Compound & Symmetry & Theory & Result \\
\hline
RuLa₂Ca & #123 & DFT-r2SCAN & volume of the conventional unit cell (Z = 1) 129.9 Å³ \\
Hg₂Sr₃ & #127 & DFT-r2SCAN & volume of the conventional unit cell 363.9 Å³; number of formula units Z 2 \\
Sc₅SbAs₄ & #71 & DFT-r2SCAN & volume of the conventional unit cell 429.9 Å³; number of formula units Z 2; volume per atom 21.49 Å³ \\
PtLiRbF₆ & #149 & r²SCANh & volume of the conventional unit cell 147.3 Å³; number of formula units Z 1; volume per atom 16.37 Å³ \\
KGaTe2 & I-42d & DFT (LDA) & volume of the conventional unit cell (Z = 4) 538.1 Å³ \\
BiZrO4 & P-1 & DFT-r2SCAN & volume of the conventional unit cell (Z = 4) 318.5 Å³ \\
thorium nitride fluoride & #166 & vdW-DF3-opt2 & volume of the conventional unit cell (hexagonal axes, Z = 6) 281.0 Å³ \\
SnAu₂BaS₄ & #20 & r²SCAN+rVV10 & volume of the conventional unit cell 807.7 Å³; number of atoms in the cell 32 \\